| crystal | space group | theory | remark | result |
|---|---|---|---|---|
| BaZnFeF7 (barium zinc iron fluoride) | P21/c | r2SCAN+U | - | volume of the unit cell (40 atoms) 527.6 Å³ |
| Ge4S3Se | C2/m | SevenNet-l3i5 (machine-learned potential) | - | volume of the unit cell 334.5 Å³; number of atoms in the cell 16; volume per atom 20.91 Å³ |
| NbCu2Pt intermetallic | P4/mmm | DFT-PBEsol | - | volume of the unit cell 56.47 Å³; number of formula units Z 1 |
| MoHf2S6 (molybdenum hafnium sulfide) | R-3 | vdW-DF-cx | doubtful | volume of the unit cell (hexagonal axes, Z = 3) 538.4 Å³ |
| bismuth sulfoiodide | P3m1 | rVV10 | - | volume of the unit cell 99.92 Å³; number of atoms in the cell 3 |
| Ti3V3C | Fd-3m | DFT (r2SCAN) | - | volume of the unit cell 1539 Å³; number of atoms in the cell 112 |
| mercury chromium selenide | Fd-3m | PBE+U | - | volume of the unit cell 1325 Å³; number of atoms in the cell 56; volume per atom 23.66 Å³ |
| C10H14O4Ni | P-1 | r2SCAN+rVV10 | - | volume of the unit cell (29 atoms) 249.3 Å³ |
| Sr3(CN2)2Te | Pnnm | hybrid DFT (HSE06) | - | volume of the unit cell 419.0 Å³; number of atoms in the cell 20; volume per atom 20.95 Å³ |
| TlInH2S2 | P-1 | r2SCAN+D3(BJ) | - | volume of the unit cell (12 atoms) 277.4 Å³ |
| Ho2PtGe6 (holmium platinum germanide) | Cmce | DFT (r2SCAN) | - | volume of the unit cell (72 atoms) 1408 Å³ |
| Zr4PtCu intermetallic | I422 | MACE-MPA-0 (machine-learned potential) | - | volume of the unit cell 241.0 Å³; number of formula units Z 2 |
| HfRh intermetallic | Pm-3m | r2SCAN0 | - | volume of the unit cell 34.82 Å³; number of formula units Z 1 |
| pyrite-type magnesium ditelluride | - | r2SCAN+rVV10 | - | volume of the unit cell 349.4 Å³; number of formula units Z 4; volume per atom 29.12 Å³ |
| Pb2BiNbO6 (lead bismuth niobium oxide) | C2/m | DFT (r2SCAN) | - | volume of the unit cell 301.0 Å³; number of atoms in the cell 20 |
| NbV2Si6 | C222 | MACE-MPA-0 (machine-learned potential) | - | volume of the unit cell 239.8 Å³; number of formula units Z 2 |